Crystal	Symmetry	Functional	Remark	Result
NaCa2CuS3	R3m	r2SCAN meta-GGA	-	unit cell volume (hexagonal axes, Z = 3) 455.5 Å³; volume per atom 21.69 Å³
PtHg₂	No. 123	PBE0	-	unit cell volume (3 atoms) 66.93 Å³
ZnSnN₂	No. 160	DFT (PBEsol)	-	unit cell volume (hexagonal axes, Z = 3) 162.4 Å³
CeHfO₄	No. 123	r2SCAN meta-GGA	-	unit cell volume (6 atoms) 71.76 Å³
MoCoRhCu	No. 119	DFT (PBEsol)	doubtful: it relaxed to a cell whose proportions differ from the given one's by over 8%	unit cell volume (8 atoms) 99.95 Å³; volume per atom 12.49 Å³
Ta₂NbC₃	No. 12	DFT (PBEsol)	-	unit cell volume 263.2 Å³; number of atoms in the cell 24
LaZnAl2Sn	I4mm	r2SCAN meta-GGA	-	unit cell volume 220.0 Å³; number of formula units Z 2
NiCo₃	No. 221	PET-OMat-S (machine-learned potential)	-	unit cell volume 43.30 Å³; number of formula units Z 1
HfSSe	No. 156	DFT-LDA	-	unit cell volume 65.85 Å³; number of formula units Z 1; volume per atom 21.95 Å³
Sr₆Rh₂Ag	No. 162	DFT (PBEsol)	-	unit cell volume 334.0 Å³; number of formula units Z 1
TiOCl	No. 59	B3LYP	it relaxed far from the starting structure	unit cell volume 158.5 Å³; number of atoms in the cell 6
Ruddlesden–Popper K₂NiF₄	-	DFT (PBEsol)	-	unit cell volume 207.6 Å³; number of formula units Z 2
Cd₄HgSTe₄	No. 44	Stillinger-Weber (force field)	-	unit cell volume 637.7 Å³; number of formula units Z 2
BeNa2GeO4	I-4	HSE06 hybrid DFT	-	unit cell volume 179.3 Å³; number of atoms in the cell 16
kesterite Cu₂ZnGeSe₄	-	DFT-LDA	-	unit cell volume 331.1 Å³; number of formula units Z 2
Ca5Ta4O15	P-3m1	r2SCAN meta-GGA	-	unit cell volume (24 atoms) 305.3 Å³